Calculated properties

At the r2SCAN level, W2RuIr4Cu (P3m1) shows a volume of the unit cell (8 atoms) of 114.1 Å³ and a volume per atom of 14.27 Å³.

At the HSE06+D3 level, H₃SBr (R3m) shows a conventional cell volume (hexagonal axes, 15 atoms) of 236.8 Å³.

According to r2SCAN, Li₃ScBr₆ (C2/m) has a unit-cell volume of 501.4 Å³ and a number of atoms in the cell of 20.

At the r2SCAN level, Ta₂Cu (I4/mcm) shows a cell volume of 190.2 Å³ and a number of atoms in the cell of 12.

At the r²SCAN+rVV10 level, Cs₂NaBiBr₆ (Fm-3m) shows a unit cell volume (40 atoms) of 1456 Å³.

According to r²SCAN+D3(BJ), BiS₂ (P-3m1) has a unit cell volume of 70.77 Å³ and a number of formula units Z of 1.

According to r²SCAN+U+rVV10, InCrF₃ (P3₁21) has a unit-cell volume of 225.2 Å³ and a number of formula units Z of 3.

At the PBEsol level, Cd2SnO4 (Fddd) shows a unit cell volume of 799.6 Å³, a number of formula units Z of 8 and a volume per atom of 14.28 Å³.

At the PBEsol level, Y2Ni2O3S3 (P-4m2) shows a cell volume V of 145.3 Å³ and a number of formula units Z of 1.

At the PBEsol level, Cs₃Br₂Cl (P-3m1) shows a conventional cell volume (6 atoms) of 221.1 Å³ and a volume per atom of 36.86 Å³.

According to r2SCAN, NaOH (Pnma) has a unit cell volume (12 atoms) of 116.9 Å³.

According to HSE06, La3Pd2Ge2 (Immm) has a unit cell volume (14 atoms) of 357.2 Å³.